First-principles data

According to HSE12s, SrPt2Zn3 (P6/mmm) has a density of states within about 0.4 eV of the Fermi energy of 0.322 states/eV per atom.
At the r2SCAN+rVV10 with HSE06 band edges level, the V_{Te} defect in CuGaTeSe (Cc, #9) (in the growth that favours it most) (remark: further charges may be stable) shows a formation energy (charge -4, Fermi level at VBM) of 7.40 eV.
At the r2SCAN+rVV10, with independent particles level, CdBi2 (Pnnm, #58) shows an imaginary refractive index k of the film at 248 nm of 2.47 and a film refractive index at 248 nm of 1.05.
According to DFT-PBEsol, RbAgH2Cl4 (I222) (on the lattice of RbAgH2Br4) has a lowest zone-center optical phonon frequency (negative if imaginary) of -31.86 cm^-1, an orientationally averaged electronic relative permittivity εr,∞ of 2.637 and a directionally averaged long-wavelength refractive index of 1.624.
According to DFT-r2SCAN, Ti3Ni12Sn (P4/mmm, #123) has a mean Bader charge on titanium atoms of 1.46 e, a mean Bader charge on nickel atoms of -0.41 e and a mean Bader charge on tin atoms of 0.56 e.
At the DFT-r2SCAN level, YPdAs (P-62m, #189) shows a colour parameter L* of 72, a CIELAB a* (+ red, − green) of 2, a b* of 0.00 and a CIELAB chroma C* of 2.
At the r2SCAN+rVV10 with HSE06 band edges level, the V_{As} defect in HgGa4As4Se (R3m, #160) (site 3a at 0 0 0.05, in the growth that favours it most) (remark: further charges may be stable) shows a formation energy (charge +1, Fermi level at VBM) of 1.94 eV, a formation energy (charge 0, Fermi level at VBM) of 2.25 eV, a formation energy (charge -1, Fermi level at VBM) of 2.83 eV, a formation energy (charge -2, Fermi level at VBM) of 4.00 eV and a formation energy (charge -3, Fermi level at VBM) of 5.55 eV.
According to r2SCAN + SOC, holes in Bi3AsS6 (P2_1/m, #11) (remark: The undoped crystal's own electrons and holes change the coefficient by 10 μV/K or more up to 10¹⁸ per cm³ at 600 K and up to 10²⁰ at 900 K, and the second set's often at heavier doping and lower temperature too. Those values, of which some even have their sign reversed, hang on the gap, and on giving electrons and holes the same relaxation time. r2SCAN usually makes a gap too narrow. HSE06 gives these bands a gap of 0.95 eV) has a Seebeck coefficient (1e+18 cm⁻³ doping, 600 K) of 198 μV K⁻¹, a Seebeck coefficient (1e+19 cm⁻³ doping, 600 K) of 486 μV K⁻¹, a Seebeck coefficient (1e+20 cm⁻³ doping, 600 K) of 298 μV K⁻¹ and a Seebeck coefficient (1e+21 cm⁻³ doping, 600 K) of 109 μV K⁻¹.
According to DFT-r2SCAN, DyPd2Ge2 (I4/mmm, #139) has an intensity reflection coefficient at 450 nm of 39 %, an intensity reflection coefficient at 550 nm of 44 %, an intensity reflection coefficient at 633 nm of 56 % and an intensity reflection coefficient at 650 nm of 56 %.
According to rev-vdW-DF2, LiYBr4 (P2/m, #10) has an E_f of -2.0 eV per atom.
At the DFT-HSE06 level, AuInSSe (I2_12_12_1, #24) (remark: doubtful: this method may have relaxed the cell to another structure than the given one) shows an E_f of -0.4 eV per atom.
At the r2SCAN+rVV10 with HSE06 band edges level, the Zr(10-11)/AgInTe2(110) interface (remark: this method failed a lab check: a barrier's change between two metals on one substrate) shows a ΦBn of -0.0446 eV and a ΦBp of 0.841 eV.
According to DFT-r2SCAN, CaIr2ZnSi (001) (P4/nmm, #129) (outermost layer 2 Zn, subsurface Ir) has a workfunction of 3.8 eV.
According to DFT-HSE06, RbBe2CrF8 (R-3) has a maximum absolute local magnetic moment on Cr (atomic-sphere integration) of 2.44 μ_B.
At the DFT-r2SCAN level, Ag2ZnIn2S5 (Cm, #8) shows a ρ_calc of 4.75 g/cc, an E_compound − E_competing phases of 21 meV per atom and a cohesive energy of the solid of 3.31 eV per atom.
At the DFT-r2SCAN level, Pb7TeO13 (R3m) shows an E_above_hull of 0.0 meV per atom, a cohesive energy of the solid of 3.97 eV per atom, a ρ_calc of 9.17 g/cc and a formation energy per atom including spin-orbit coupling of -1.066 eV per atom.
At the DFT-r2SCAN level, V4FeRu3 (Pmmm) shows a PDOS(EF) of vanadium 3d orbitals per eV per atom of V of 1.35, a PDOS(EF) of iron 3d orbitals per eV per atom of Fe of 0.43 and a PDOS(EF) of ruthenium 4d orbitals per eV per atom of Ru of 0.50.
According to r2SCAN + SOC, holes in NaBaP (P-62m) has a maximum S²σ/τ at 300 K for abs(S) ≥ 100 μV/K of 3.5 ×10¹⁰ W/(m K² s).
According to DFT-r2SCAN, Pb3Zn2CdS3Se3 (Cm, #8) has an E_f of -0.6 eV per atom.
According to DFT-r2SCAN, ordered Cs0.5K3.5Br (10-14) (R-3m, #166) has an E_surf of 0.1 J/m^2.
According to r2SCAN with HSE06 band edges, the O_{i} defect in Zr3O3N2 (Cm, #8) (in the growth that favours it most) (remark: further charges may be stable) has a formation energy (charge -2, Fermi level at VBM) of 6.80 eV.
According to r2SCAN with HSE06 band edges, the C_{As} defect in MgGa2SiAs4 (I-42m, #121) (remark: further charges may be stable) has an acceptor ionization energy (0/1-) of 0.10 eV and a (0/1-) acceptor level below the conduction band of 1.45 eV.
At the DFT-r2SCAN level, VIr (Cmmm, #65) shows an average atomic basin volume of vanadium from Bader analysis of 9.0 Å³ and an average atomic basin volume of iridium from Bader analysis of 18.4 Å³.
At the DFT-r2SCAN level, Y2RuCu3Ga4 (P-4m2, #115) shows a PDOS(EF) of yttrium 4d orbitals per eV per atom of Y of 0.63, a PDOS(EF) of ruthenium 4d orbitals per eV per atom of Ru of 0.68, a PDOS(EF) of copper 3d orbitals per eV per atom of Cu of 0.079, a PDOS(EF) of gallium 4s orbitals per eV per atom of Ga of 0.030 and a PDOS(EF) of gallium 4p orbitals per eV per atom of Ga of 0.31.